DFT results

With r²SCAN, we obtain for Mn$_{5}$Mo (space group F$\bar{4}$3m) a plasma frequency of 2.58 eV, an rms electron group velocity at E$_{F}$ of 2.11 ×10⁵ m/s and a ρ$_{0λ}$ product of 16.5 ×10⁻¹⁶ Ω m².
With r²SCAN, we obtain for GaInY$_{4}$O (space group Cmcm) a plasma frequency of 1.35 eV, an rms electron group velocity at E$_{F}$ of 3.27 ×10⁵ m/s, a ρ$_{0λ}$ product of 94.8 ×10⁻¹⁶ Ω m², a smallest principal plasma frequency of 1.18 eV, a maximum plasma frequency of 1.61 eV and a resistivity scaling figure of merit ρλ for the best axis of 69.2 ×10⁻¹⁶ Ω m².